Within r2SCAN+rVV10, CsCuSe4 (P2_12_12_1, #19) is found to have a mean Cs Bader volume of 36.5 Å³, a mean Cu Bader volume of 14.9 Å³ and a mean Se Bader volume of 30.1 Å³. Au3La3Zn (C2/m, #12) was studied in r2SCAN meta-GGA, where its electronic density of states N(EF) with SO coupling equals 0.80 per eV per atom. Pb3Se2Te2Zn (R3m, #160) was studied in PET-MAD-S 1.6 (machine-learned potential), where its lowest q = 0 optical phonon frequency ν_opt (minus sign if imaginary) equals -25.70 1/cm. Within r2SCAN meta-GGA, GaInIrO6 (P-31c, #163) is found to have an upper limit of the phonon spectrum of 736 1/cm, an arithmetic mean of the phonon frequencies of 378 1/cm, a θD (from mean phonon frequency) of 725 K, a maximum phonon gap of 31 1/cm, an energy of zero-point lattice vibrations of 70.2 meV atom⁻¹ and a cV(298 K) of 0.353 J/(g K). Within r2SCAN meta-GGA, TiVZn4 (P4/mmm, #123) is found to have an E_form of -0.14 eV atom⁻¹. Within r2SCAN meta-GGA, AuPt4Se8 (F-43m, #216) is found to have an interband contribution to ε2 at 3 eV of 13 and an interband contribution to ε2 at 5 eV of 5.3. CoC2N4H2 (Pnnm, #58) was studied in r2SCAN meta-GGA, where its cV(298 K) equals 0.904 J/(g K). Within r2SCAN + spin-orbit coupling, F2Hg3S2 (I2_13, #199) is found to have a VB spin splitting of 59 meV and a conduction-electron spin splitting of 0.00 meV. Ti3Te2 (I4/mmm) was studied in r2SCAN meta-GGA, where its E_form equals -0.63 eV atom⁻¹. Within HSE06 + spin-orbit coupling, hole transport in O9Pb3Ti2Zr (Cm, #8) is found to have a Seebeck coefficient α for a doping density of 1e+18/cm³ at 300 K of 493 μV/K, a Seebeck coefficient α for a doping density of 1e+19/cm³ at 300 K of 297 μV/K, a Seebeck coefficient α for a doping density of 1e+20/cm³ at 300 K of 120 μV/K and a Seebeck coefficient α for a doping density of 1e+21/cm³ at 300 K of 26 μV/K. Within r2SCAN meta-GGA, rhombohedral BaO3Ti is found to have a calculated band gap of 2.72 eV. Measurements on BaO3Ti (tetragonal, P4mm) find a band gap of 3.3 eV. Within r2SCAN+U+rVV10, with HSE06's ε∞, Cu(BF4)F (P21/c) is found to have a frequency of the highest optical mode at the Γ point (LO–TO splitting included) of 1251 1/cm and a total width Δω of the hyperbolic spectral ranges of 477 1/cm. Within r2SCAN with HSE06 band edges, the point defect F_{O} in O3Rh2 (Pbcn, #60) (Wyckoff position 4c at (0, 0.55, 0.25), growth conditions giving the defect its lowest formation energy) is found to have a midgap formation energy of 1.03 eV. Within r2SCAN meta-GGA, the (103) face of CrO32Pt8S7 (P-4, #81) (spin polarisation off) (remark: may be polar) is found to have a surface energy per unit area of 0.75 J/m2. Ag2Ga2SSe3 (R3m, #160) (at the lattice parameters of In2Ga2SSe3) was studied in optB86b-vdW, where its density of states within about 0.2 eV of the Fermi energy equals 0.721 states/eV per atom. cubic F3Sc was studied in r2SCAN meta-GGA, where its minimum Sc–F interatomic distance equals 2.02 Å. BaIn2 (Imma, #74) was studied in r2SCAN meta-GGA, where its average volume per atom equals 32.6 Å³ per atom. Within r2SCAN meta-GGA, the (11-20) face of Cl12CoSc7 (R-3, #148) (Cl termination above Cl, from the bulk band edges) is found to have a surface electron affinity of 3.96 eV. HfCoRhSn (F-43m) was studied in r2SCAN meta-GGA, where its average volume per atom equals 16.2 Å³ per atom. HfLu2O6Sr (R-3, #148) (under biaxial strain of +2% in the (0001) plane, other dimensions fixed) was studied in PET-OMat-S (machine-learned potential), where its ΔE vs. the undeformed cell equals 11.89 meV atom⁻¹ and its mean in-plane stress (negative in compression) equals 6.043 GPa. Pd2SbSr (R-3m, #166) was studied in r2SCAN meta-GGA, where its EFG Vzz (Sr) equals -6.13 ×10²¹ V/m², its (Vxx − Vyy)/Vzz at the Sr site equals 0.00, its absolute value of eQV_zz/h at the strontium nucleus equals 45.2 MHz, its max. NQR freq. (Sr) equals 7.53 MHz, its EFG Vzz (Pd) equals 9.76 ×10²¹ V/m² and its (Vxx − Vyy)/Vzz at the Pd site equals 0.00. Within r2SCAN meta-GGA, MgPdTe (Pnma, #62) is found to have a Pd 4d orbital occupancy per atom of 9.5, a barycentre of the filled part of the Pd 4d band referenced to the Fermi energy of -3.50 eV, a Te 5s orbital occupancy per atom of 1.8, a barycentre of the filled part of the Te 5s band referenced to the Fermi energy of -12.53 eV, a Te 5p orbital occupancy per atom of 4.9 and a barycentre of the filled part of the Te 5p band referenced to the Fermi energy of -4.10 eV. Within r2SCAN meta-GGA, F5InKLi (C2/c, #15) is found to have a F 2p orbital occupancy per atom of 5.7 and a fluorine 2p band centre (filled states only, valence band top at zero) of -0.94 eV. Br6In2RbTi (P-1, #2) was studied in r2SCAN+U+rVV10, where its distance to the convex hull equals 47 meV atom⁻¹ and its theoretical density equals 4.04 g/cm^3. Pt2S2Se4Sn (C2/m, #12) was studied in PET-MAD-S 1.6 (machine-learned potential) (remark: doubtful: it includes the strain energy of another functional's geometry), where its E_form equals -0.48 eV atom⁻¹. Conduction electrons in Ba3O14P2TeZn3 (P321, #150) was studied in HSE06 + spin-orbit coupling, where its Seebeck coefficient α for a doping density of 1e+18/cm³ at 600 K equals -497 μV/K, its Seebeck coefficient α for a doping density of 1e+19/cm³ at 600 K equals -301 μV/K and its Seebeck coefficient α for a doping density of 1e+20/cm³ at 600 K equals -127 μV/K. Within r2SCAN meta-GGA, ZrTaC2 (R-3m) is found to have an elastic stiffness constant C11 of 552 GPa, an elastic stiffness constant C12 of 138 GPa, an elastic stiffness constant C13 of 160 GPa, an elastic stiffness constant C33 of 535 GPa, an elastic stiffness constant C44 of 226 GPa and an elastic stiffness constant C14 of 28.3 GPa. WMo3Se4S4 (P-6m2) was studied in r2SCAN+rVV10, where its shear modulus μ equals 38.3 GPa, its E-modulus equals 93.1 GPa, its Poisson's ratio ν equals 0.22, its theoretical density equals 6.56 g/cm^3, its bulk modulus (K) equals 39.9 GPa and its AU equals 4.8. Within PBE0, the N_{O}-V_{Al} associate in rhombohedral AlLaO3 (R-3c, #167) is found to have an association energy (N_{O} (q = +3) + V_{Al} (q = -2) ⇌ (N_{O}–V_{Al}) (q = +1), positive = bound) of 5.41 eV, an association energy (N_{O} (q = 0) + V_{Al} (q = -3) ⇌ (N_{O}–V_{Al}) (q = -3), positive = bound) of -0.10 eV and an association energy (N_{O} (q = -1) + V_{Al} (q = -3) ⇌ (N_{O}–V_{Al}) (q = -4), positive = bound) of -1.00 eV. Within r2SCAN meta-GGA, Hf2NbRh6Zn3 (Immm, #71) is found to have a longest Rh bond length in the first coordination shell of 3.178 Å. Within r2SCAN+rVV10 with HSE06 band edges, the point defect V_{As} in WZ AsIn (defect formation energy minimized over growth conditions) is found to have a midgap formation energy of 1.81 eV. Nb on Ti's site in PbTiO3 (C2/c) (site 4e at 0 0.7 0.25) was studied in r2SCAN with HSE06 band edges, where its zero-phonon line (ZPL) for hole capture at q = 0 equals 3.22 eV, its lattice relaxation energy for hole capture by the 0 charge state equals 0.84 eV, its average phonon energy for hole capture in charge state 0 equals 67 meV, its lower bound on the Huang–Rhys factor S for hole capture in charge state 0 equals 12.5, its classical energy barrier for hole capture by multiphonon emission at charge 0 equals 1.70 eV and its luminescence band maximum for radiative capture of a hole by the defect with charge 0 equals 2.39 eV.